Simulation summary

When Zn$_4$PS$_2$Br (Pmn2$_1$, #31) is calculated with the study of doping limits (r2SCAN, against HSE06's band edges), the p-type doping limit above the VBM is 0.99 eV, the n-type doping limit below the conduction band minimum is 1.14 eV and the lesser of the p-type doping limit above E$_V$ and the n-type doping limit below E$_C$ is 0.99 eV.